DFT results

r2SCAN predicts that ilmenite NaSbO3 (R-3, no. 148) has a formation energy of -1.79 eV per atom.

r2SCAN+rVV10 gives monoclinic BaAs2Se4 (Cc, no. 9) a formation energy of -0.76 eV per atom.

WC predicts that tetragonal ZnCu2AsS4 (I-42m, no. 121) (remark: doubtful: it includes the strain energy of another functional's geometry) has a formation energy of -0.26 eV per atom.

PET-OMat-S (machine-learned potential) predicts that tetragonal Al4Nb2Lu (I4/mmm, no. 139) has a formation energy of -0.40 eV per atom.

r2SCAN+rVV10 gives tetragonal ZrSrBaS4 (I4mm, no. 107) a formation energy of -2.17 eV per atom.

WC predicts that orthorhombic BiAuCs2 (Cmcm, no. 63) has a formation energy of -0.49 eV per atom.

r2SCAN+rVV10 predicts that K2PaTe3 (C2/m) has a formation energy of -1.27 eV per atom.

PBEsol predicts that CdGa4As4Te (R3m) has a formation energy of -0.27 eV per atom.

r2SCAN gives Zr3Ti2Mn3 (R3m) a formation energy of -0.07 eV per atom.

r2SCAN+rVV10 gives monoclinic Ru2BiO5 (P21, no. 4) a formation energy of -1.13 eV per atom.

N12 gives monoclinic KRbTe5 (Cm, no. 8) a formation energy of -0.47 eV per atom.

PBEsol predicts that rhombohedral CsSe3Cl (R3m, no. 160) has a formation energy of -0.43 eV per atom.

r2SCAN predicts that EuAuCd (Pnma) has a formation energy of -0.68 eV per atom.

r2SCAN+rVV10 predicts that Sr3InBi3 (Pnma) has a formation energy of -0.93 eV per atom.

r2SCAN gives monoclinic Cr2Gd2C3 (C2/m, no. 12) a formation energy of -0.28 eV per atom.

r2SCAN predicts that tetragonal Sn2GaAlBa (I-4m2, no. 119) has a formation energy of -0.35 eV per atom.

r2SCAN+rVV10 predicts that VSe (P63/mmc) (no spin) has a formation energy of -0.60 eV per atom.

r2SCAN+rVV10 predicts that monoclinic Ba6PS3Cl2 (C2/m, no. 12) has a formation energy of -2.28 eV per atom.

r2SCAN+rVV10 predicts that orthorhombic Bi2Be3P4 (Pna21, no. 33) has a formation energy of -0.04 eV per atom.

r2SCAN predicts that rhombohedral Zn3Mg2Si (R-3m, no. 166) has a formation energy of -0.01 eV per atom.

r2SCAN+rVV10 predicts that monoclinic AsSeS (C2/m, no. 12) has a formation energy of -0.03 eV per atom.

r2SCAN+rVV10 gives trigonal C6H15NO4 (P-3, no. 147) a formation energy of -0.36 eV per atom.

r2SCAN gives monoclinic Ti3Ba3O8 (C2/m, no. 12) a formation energy of -3.24 eV per atom.

r2SCAN gives triclinic ordered GeSe0.25S0.75 (P-1, no. 2) a formation energy of -0.24 eV per atom.